{"formula": "tetragonal SrMg6Ag2", "sg": "P4/mmm", "xc": "r2SCAN meta-GGA", "free-carrier plasma energy without interband screening [eV]": 6.29, "lowest principal unscreened plasma frequency [eV]": 5.13, "position of the lowest plasmon resonance [eV]": 9.79, "−ε1/ε2 at 633 nm": 1.6, "total solar absorptance of an opaque surface [%]": 15, "visible light transmission (VLT) through a 10 nm film [%]": 28}
{"formula": "tetragonal Rh4PdIn5", "sg": "P4/mmm", "xc": "r2SCAN meta-GGA", "free-carrier plasma energy without interband screening [eV]": 4.76, "lowest principal unscreened plasma frequency [eV]": 4.62, "position of the lowest plasmon resonance [eV]": 12.30, "−ε1/ε2 at 633 nm": 0.10, "total solar absorptance of an opaque surface [%]": 43, "visible light transmission (VLT) through a 10 nm film [%]": 36}